Computed values

Sr₂Mn₂CuAs₂O₂ [I4̄m2]
functional: r2SCAN meta-GGA
net magnetic moment: 0.13 μB per formula unit